r2SCAN+U predicts that orthorhombic SrYMn2O6 (Pmn2_1) has a mean Bader basin volume (Sr) of 14.5 Å³, a mean Bader basin volume (Y) of 12.4 Å³, a mean Bader basin volume (Mn) of 7.1 Å³ and a mean Bader basin volume (O) of 11.8 Å³.
DFT (r2SCAN) gives SrAu5Sb2 (Immm) a quadrupole coupling size (Sb) of 14.7 MHz and a highest NQR line (Sb) of 4.19 MHz.
r2SCAN+U predicts that A-site-ordered perovskite NdCu3Ru4O12 has an electrons per atom (filled shells, O 2p) of 4.9 and a band centre from the Fermi level (filled shells, O 2p) of -4.92 eV.
DFT (r2SCAN) predicts that monoclinic Sr2Mg5Zn4 (C2/m) has a reflectance (450 nm) of 65 %, a reflectance (550 nm) of 71 %, a reflectance (633 nm) of 72 % and a reflectance (650 nm) of 71 %.
r2SCAN+rVV10 gives triclinic RbTcHCl6 (P1) a field gradient Vzz (Rb) of 2.10 ×10²¹ V/m², a field gradient's asymmetry (Rb) of 0.61, a quadrupole coupling size (Rb) of 6.77 MHz, a highest NQR line (Rb) of 3.59 MHz, a field gradient Vzz (Tc) of 10.9 ×10²¹ V/m² and a field gradient's asymmetry (Tc) of 0.05.
r2SCAN+U gives monoclinic chromium(II) pyrophosphate (C2/m) an electrons per atom (filled shells, Cr 3d) of 4.4, a band centre from the valence band top (filled shells, Cr 3d) of -1.50 eV, an electrons per atom (filled shells, P 3p) of 0.9, a band centre from the valence band top (filled shells, P 3p) of -7.62 eV, an electrons per atom (filled shells, O 2p) of 4.9 and a band centre from the valence band top (filled shells, O 2p) of -5.52 eV.
r2SCAN+U predicts that monoclinic BaAgPuO5 (C2/c) has a largest spin moment within a sphere of 1.16 μB, a mean spin splitting in the top 1 eV of filled states of 0.022 eV, a mean spin splitting in the bottom 1 eV of empty states of 0.023 eV and a best other order less best altermagnet of 0.1 meV per magnetic atom.
r2SCAN+rVV10 predicts that R3c Ag3AsSe3(11-20) on P21/m Zn3Mo2O9(001) has a work of separation of 0.466 J/m², a shortest distance across of 2.35 Å and an interface dipole of -0.233 eV.
DFT (r2SCAN) predicts that hexagonal ZrAgIn (P-62m) has a volume of 20 Å³/atom.
DFT (r2SCAN) gives Y3Mg3AgZn2 (P-62m) an elastic constant (C11) of 93.5 GPa, an elastic constant (C12) of 33.7 GPa, an elastic constant (C13) of 53.5 GPa, an elastic constant (C33) of 71.4 GPa and an elastic constant (C44) of 52.0 GPa.
HSE06 + spin-orbit coupling predicts that holes in Cu2CdSnTe3Se (Cm) has a highest power factor over relaxation time (300 K) of 5.1 ×10¹⁰ W/(m K² s), a highest power factor over relaxation time (600 K) of 17 ×10¹⁰ W/(m K² s) and a highest power factor over relaxation time (900 K) of 36 ×10¹⁰ W/(m K² s).
DFT (r2SCAN) predicts that orthorhombic BaPtCd2 (Cmcm) has a reflectance (450 nm) of 50 %, a reflectance (550 nm) of 53 %, a reflectance (633 nm) of 56 % and a reflectance (650 nm) of 55 %.